First-principles data

rhombohedral LiCa3SbO6 (R-3c), H_i center | the study of a defect in DD-RSH-CAM (with r2SCAN's lattice and size correction) | DD-RSH-CAM formation energy of H_i⁺ at the VBM referenced to H2 gas -3.18 eV